{"formula": "trigonal Ir3Si2", "sg": "P-3m1", "xc": "r2SCAN", "net magnetic moment [μB/formula unit]": 0.00}
{"formula": "BiGaO3", "sg": "R3c", "xc": "HSE06", "magnetic moment per formula unit [μB]": 0.00}